First-principles data

formula & symmetry & functional & mean Bader charge (Fr) [e] & mean Bader charge (Ta) [e] & mean Bader charge (Si) [e] & mean Bader charge (S) [e] \\
\hline
FrTaSiS5 & P-1 & r2SCAN+rVV10 & 0.85 & 2.22 & 2.68 & -1.15 \\